* defect chalcopyrite CdAl$_{2}$S$_{4}$: PET-OMAD-S (machine-learned potential) cell volume 309.3 Å³, number of formula units Z 2
* Hf$_{2}$Fe$_{3}$Si$_{4}$ (Cmce): DFT-r2SCAN cell volume (36 atoms) 482.8 Å³